Computed values

Within BEEF-vdW, orthorhombic Al₈Rh₃Ru (Immm, no. 71) is found to have a unit cell volume (24 atoms) of 342.7 Å³ and a volume per atom of 14.28 Å³.

Within DFT (PBEsol), pyrite-type NiS2 (Pa-3) is found to have a unit cell volume (Z = 4) of 168.3 Å³.